Calculated properties

When K3GdGe3O8(OH)2 [Pnma] is calculated with DFT-r2SCAN, the energy separation between the spin-up and spin-down valence band maxima is 0.22 eV and the spin splitting between the conduction band edges is 0.05 eV.
When Cl$_6$CoNaSc [P$\bar{3}$1c] is calculated with r²SCAN+U, the energy separation between the spin-up and spin-down valence band maxima is 0.04 eV and the spin splitting between the conduction band edges is 0.65 eV.